DFT results

Formula & Space group & experiment & Functional & Remark & Result \\
\hline
ZrAl2Si & I-4m2 & - & r2SCAN & - & E above hull 52 meV/atom; cohesion energy 4.85 eV atom⁻¹; total density of states (TDOS) at E$_{F}$ 0.21 per eV per atom; band-structure Sommerfeld coefficient γ$_{band}$ 2.00 mJ/(mol K²); theoretical density 4.38 g cm⁻³ \\
Ba$_{4}$Zn$_{3}$Si & Pmm2 & - & r2SCAN & - & E above hull 52 meV/atom; cohesion energy 2.40 eV atom⁻¹; total density of states (TDOS) at E$_{F}$ 0.69 per eV per atom; band-structure Sommerfeld coefficient γ$_{band}$ 12.96 mJ/(mol K²); theoretical density 4.75 g cm⁻³ \\
BiAs$_{3}$ & R$\bar{3}$m & - & r2SCAN+rVV10 & - & E above hull 28 meV/atom; cohesion energy 2.93 eV atom⁻¹; total density of states (TDOS) at E$_{F}$ 0.12 per eV per atom; band-structure Sommerfeld coefficient γ$_{band}$ 1.16 mJ/(mol K²); theoretical density 6.87 g cm⁻³; formation energy with SOC 0.027 eV atom⁻¹ \\
ScPd$_{8}$ & I4/mmm & - & r2SCAN & - & E above hull 0.0 meV/atom; cohesion energy 4.51 eV atom⁻¹; total density of states (TDOS) at E$_{F}$ 1.11 per eV per atom; band-structure Sommerfeld coefficient γ$_{band}$ 23.58 mJ/(mol K²); theoretical density 10.84 g cm⁻³ \\
TiNiPdAu & I$\bar{4}$m2 & - & r2SCAN & - & E above hull 54 meV/atom; cohesion energy 4.67 eV atom⁻¹; total density of states (TDOS) at E$_{F}$ 0.37 per eV per atom; band-structure Sommerfeld coefficient γ$_{band}$ 3.52 mJ/(mol K²); theoretical density 11.85 g cm⁻³; formation energy with SOC -0.474 eV atom⁻¹ \\
Ni$_{3}$PtAl$_{4}$ & R3 & - & r2SCAN & - & E above hull 28 meV/atom; cohesion energy 5.01 eV atom⁻¹; total density of states (TDOS) at E$_{F}$ 0.23 per eV per atom; band-structure Sommerfeld coefficient γ$_{band}$ 4.40 mJ/(mol K²); theoretical density 7.83 g cm⁻³; formation energy with SOC -0.751 eV atom⁻¹ \\
Sc$_{2}$AuZn$_{2}$ & Cm & - & r2SCAN & - & E above hull 51 meV/atom; cohesion energy 3.42 eV atom⁻¹; total density of states (TDOS) at E$_{F}$ 0.61 per eV per atom; band-structure Sommerfeld coefficient γ$_{band}$ 7.15 mJ/(mol K²); theoretical density 7.55 g cm⁻³; formation energy with SOC -0.558 eV atom⁻¹ \\
La$_{3}$Rh$_{8}$Sn & R3m & - & r2SCAN & - & E above hull 71 meV/atom; cohesion energy 5.46 eV atom⁻¹; total density of states (TDOS) at E$_{F}$ 0.71 per eV per atom; band-structure Sommerfeld coefficient γ$_{band}$ 20.2 mJ/(mol K²); theoretical density 10.26 g cm⁻³; formation energy with SOC -0.577 eV atom⁻¹ \\
La$_{3}$BiTe$_{2}$ & P$\bar{3}$m1 & - & r2SCAN+rVV10 & - & E above hull 5 meV/atom; cohesion energy 5.05 eV atom⁻¹; total density of states (TDOS) at E$_{F}$ 0.53 per eV per atom; band-structure Sommerfeld coefficient γ$_{band}$ 7.44 mJ/(mol K²); theoretical density 7.05 g cm⁻³; formation energy with SOC -1.665 eV atom⁻¹ \\
ordered CaMg$_{0.2}$Zn$_{0.8}$ & P4/mmm & - & r2SCAN & - & E above hull 21 meV/atom; cohesion energy 2.00 eV atom⁻¹; total density of states (TDOS) at E$_{F}$ 0.63 per eV per atom; band-structure Sommerfeld coefficient γ$_{band}$ 3.00 mJ/(mol K²); theoretical density 3.14 g cm⁻³ \\
Sc$_{4}$CoSe & Pnma & - & r2SCAN & - & E above hull 56 meV/atom; cohesion energy 4.56 eV atom⁻¹; total density of states (TDOS) at E$_{F}$ 0.67 per eV per atom; band-structure Sommerfeld coefficient γ$_{band}$ 9.54 mJ/(mol K²); theoretical density 4.54 g cm⁻³ \\
Sr4MgGa2 & R-3m & - & r2SCAN & - & E above hull 79 meV/atom; cohesion energy 2.32 eV atom⁻¹; total density of states (TDOS) at E$_{F}$ 0.68 per eV per atom; band-structure Sommerfeld coefficient γ$_{band}$ 11.27 mJ/(mol K²); theoretical density 3.51 g cm⁻³ \\
YMg3Zn4 & P4/mmm & - & r2SCAN & - & E above hull 56 meV/atom; cohesion energy 2.08 eV atom⁻¹; total density of states (TDOS) at E$_{F}$ 0.43 per eV per atom; band-structure Sommerfeld coefficient γ$_{band}$ 8.16 mJ/(mol K²); theoretical density 4.71 g cm⁻³ \\
Ba$_{3}$Ag$_{2}$Ge$_{3}$ & Cmcm & - & r2SCAN & - & E above hull 49 meV/atom; cohesion energy 3.45 eV atom⁻¹; total density of states (TDOS) at E$_{F}$ 0.57 per eV per atom; band-structure Sommerfeld coefficient γ$_{band}$ 10.80 mJ/(mol K²); theoretical density 5.89 g cm⁻³ \\
Ba$_{4}$Rh$_{3}$O$_{10}$ & P2$_{1}$/c & - & r2SCAN & - & E above hull 0.0 meV/atom; cohesion energy 5.11 eV atom⁻¹; total density of states (TDOS) at E$_{F}$ 0.26 per eV per atom; band-structure Sommerfeld coefficient γ$_{band}$ 10.2 mJ/(mol K²); theoretical density 6.65 g cm⁻³ \\
MgFe$_{3}$Ru$_{3}$P$_{4}$ & P$\bar{6}$m2 & - & r2SCAN & - & E above hull 87 meV/atom; cohesion energy 4.83 eV atom⁻¹; total density of states (TDOS) at E$_{F}$ 0.53 per eV per atom; band-structure Sommerfeld coefficient γ$_{band}$ 13.8 mJ/(mol K²); theoretical density 7.27 g cm⁻³ \\
Mg$_{2}$Ir$_{5}$GaB$_{2}$ & P4/mbm & - & r2SCAN & - & E above hull 0.0 meV/atom; cohesion energy 6.01 eV atom⁻¹; total density of states (TDOS) at E$_{F}$ 0.22 per eV per atom; band-structure Sommerfeld coefficient γ$_{band}$ 5.3 mJ/(mol K²); theoretical density 14.15 g cm⁻³; formation energy with SOC -0.562 eV atom⁻¹ \\
TaW$_{3}$Mo$_{4}$ & Pmmm & - & r2SCAN & - & E above hull 1 meV/atom; cohesion energy 6.88 eV atom⁻¹; total density of states (TDOS) at E$_{F}$ 0.44 per eV per atom; band-structure Sommerfeld coefficient γ$_{band}$ 8.24 mJ/(mol K²); theoretical density 14.5 g cm⁻³; formation energy with SOC -0.076 eV atom⁻¹ \\
RhIr7 & Fm-3m & - & r2SCAN & - & E above hull 3 meV/atom; cohesion energy 6.92 eV atom⁻¹; total density of states (TDOS) at E$_{F}$ 0.92 per eV per atom; band-structure Sommerfeld coefficient γ$_{band}$ 17.36 mJ/(mol K²); theoretical density 21.25 g cm⁻³; formation energy with SOC -0.017 eV atom⁻¹ \\
ScSe & P-6m2 & - & r2SCAN & - & E above hull 62 meV/atom; cohesion energy 5.05 eV atom⁻¹; total density of states (TDOS) at E$_{F}$ 0.28 per eV per atom; band-structure Sommerfeld coefficient γ$_{band}$ 1.32 mJ/(mol K²); theoretical density 4.96 g cm⁻³ \\
NiAs-type MnSb & P6$_{3}$/mmc & density 6.9 g/cm³, formation enthalpy -27.2 kJ/mol (hexagonal, 298 K) & r2SCAN & - & E above hull 0.0 meV/atom; cohesion energy 3.12 eV atom⁻¹; total density of states (TDOS) at E$_{F}$ 0.41 per eV per atom; band-structure Sommerfeld coefficient γ$_{band}$ 1.92 mJ/(mol K²); theoretical density 6.79 g cm⁻³; formation energy with SOC -0.234 eV atom⁻¹ \\
Sr2Bi3 & Immm & - & r2SCAN+rVV10 & - & E above hull 9 meV/atom; cohesion energy 3.15 eV atom⁻¹; total density of states (TDOS) at E$_{F}$ 0.47 per eV per atom; band-structure Sommerfeld coefficient γ$_{band}$ 5.50 mJ/(mol K²); theoretical density 7.60 g cm⁻³; formation energy with SOC -0.833 eV atom⁻¹ \\
Pr2Nd3PuN6 & C2/m & - & r2SCAN & 4f levels left out & E above hull 0.0 meV/atom; total density of states (TDOS) at E$_{F}$ 0.29 per eV per atom; band-structure Sommerfeld coefficient γ$_{band}$ 8.3 mJ/(mol K²); theoretical density 8.52 g cm⁻³; μ$_{net}$ without 4f moments 4.38 μB per formula unit \\
ordered Mg$_{0.25}$Zn$_{0.75}$Al$_{3}$ & P4/mmm & - & r2SCAN & - & E above hull 71 meV/atom; cohesion energy 3.04 eV atom⁻¹; total density of states (TDOS) at E$_{F}$ 0.38 per eV per atom; band-structure Sommerfeld coefficient γ$_{band}$ 3.60 mJ/(mol K²); theoretical density 3.51 g cm⁻³ \\